Simulation summary

rVV10 run on SrH₂S₂, 2D sheet, bilayer, 180° twist, H on top of H finished: interlayer binding energy of the bilayer = 0.075 J m⁻²
rVV10 run on CaMgSbI, sheet, two layers, turned 180°, I over I finished: interlayer binding energy of the bilayer = 0.145 J m⁻²